compound & symmetry & theory & result \\
\hline
CaAg2Ga intermetallic & R-3m & PET-OMat-S (machine-learned potential) & unit cell volume (hexagonal axes, Z = 3) 271.7 Å³; volume per atom 22.64 Å³ \\
InVO3 (indium vanadium oxide) & R32 & GGA-PBE & cell volume V (hexagonal axes, 30 atoms) 350.5 Å³ \\
La3Si3F2 & Cmcm & GGA-PBEsol & cell volume V 646.1 Å³; number of formula units Z 4; volume per atom 20.19 Å³ \\
PbCuF6 (lead copper fluoride) & P-1 & r2SCAN+rVV10 & volume of the conventional unit cell (Z = 1) 105.2 Å³; volume per atom 13.15 Å³ \\
Lu2HSe & P4/nmm & r²SCAN & cell volume V 152.2 Å³; number of atoms in the cell 8; volume per atom 19.02 Å³ \\
SnSc4SbTe2 & P2/m & GGA-PBEsol & unit cell volume (8 atoms) 196.5 Å³ \\
Cu12Sn3Sb & Pmm2 & MACE-MPA-0 (machine-learned potential) & unit cell volume 232.6 Å³; number of atoms in the cell 16; volume per atom 14.54 Å³ \\
WIr4 intermetallic & I4/m & r²SCAN & volume of the unit cell (10 atoms) 145.6 Å³ \\
RuNi2Ge6 (ruthenium nickel germanide) & P-3m1 & GGA-PBE & cell volume V (Z = 1) 147.2 Å³ \\
Na3Bi3ZrS8 (sodium bismuth zirconium sulfide) & R-3m & r²SCAN & unit cell volume (hexagonal axes, 45 atoms) 1113 Å³; volume per atom 24.74 Å³ \\
HfNbP (hafnium niobium phosphide) & P-62m & BEEF-vdW & unit-cell volume (Z = 3) 150.8 Å³ \\
Mg6TaNbN6 & Amm2 & LDA+SOC & volume of the unit cell 352.7 Å³; number of formula units Z 2 \\